Pm-3n Nb3Ge(110)/Fd-3m Ca2Nb2O7(110) by r²SCAN+rVV10 → shortest nearest-neighbor distance across the interface 2.04 Å, interface dipole potential step ΔV -0.36 eV
Ag2Au8Zn3 (Cmmm) by r²SCAN → computed band gap 0.00 eV
tetragonal SnNb14Ta (P4/mmm, No. 123) by r²SCAN → ρλ figure of merit along the worst transport axis 7.93 ×10⁻¹⁶ Ω m²
orthorhombic Fe6Y2Sr4O15 (Fmm2, No. 42) by r²SCAN+U → distance to the convex hull 63 meV atom⁻¹, density 5.25 g cm⁻³
tetragonal Mg2SrBaSi2 (P4mm, No. 99), uniaxial ε_[100] = -3.6%, ε⊥ = 0 by LDA → average DOS within approximately ±0.2 eV of the Fermi level 0.107 states/eV per atom, E_strain 10.20 meV atom⁻¹, uniaxial tensile stress (negative in compression) -3.622 GPa
monoclinic ZnPdCa2 (P21/m, No. 11) by r²SCAN → modulus of rigidity 18.6 GPa, Young modulus 48.7 GPa, Poisson's ratio ν 0.31, density 4.20 g cm⁻³, hydrostatic bulk modulus 41.5 GPa, universal anisotropy factor AU 0.30
TbCoC (P42/mmc) by r²SCAN → modulus of rigidity 66 GPa, Young modulus 171 GPa
triclinic C15H16N2O3 (P-1, No. 2) by r²SCAN+rVV10 → energy separation ΔE to the next valence band 0.31 eV
BaLa2In2O7 (P42/mnm), Ba vacancy, in the growth that favours it most by r²SCAN with HSE06 band edges → ΔEf(q = +1) with the Fermi energy at the VBM 3.57 eV, ΔEf(q = -1) with the Fermi energy at the VBM 4.32 eV, ΔEf(q = -2) with the Fermi energy at the VBM 5.14 eV
La2RuZn2 (C2/m) by r²SCAN → small-sphere absorption in water over the 400–700 nm range 15 μm²/μm³, small-sphere absorption in water over the 700–1350 nm range 4.7 μm²/μm³
cubic Th3Sb4 (I-43d, No. 220) by r²SCAN+rVV10 → centroid of the occupied Sb 5p PDOS (E_VBM = 0) -2.29 eV
Mn3Ni (P63/mmc), (10-10) surface, ending in 2 Mn over MnNi by r²SCAN → shift of the outer Mn atoms toward the vacuum, relative to the slab midplane -0.05 Å